Calculated properties

Calculations on Li2Mn2Br7 (space group C2/m, monoclinic) with r2SCAN+U+rVV10 yield a mean electron mass of 1.70 electron masses.